First-principles data

| formula | space group | theory | result |
|---|---|---|---|
| triclinic AuS₂O₆F₂ | P1̄ | HSE | computed lowest direct bandgap 2.66 eV; computed energy gap including spin-orbit interaction 2.53 eV |
| monoclinic Ca₅As₈ | C2/m | r2SCAN+rVV10 | energy above the convex hull 17 meV/atom; cohesive energy (E_coh) 3.73 eV per atom; density 4.07 g/cc |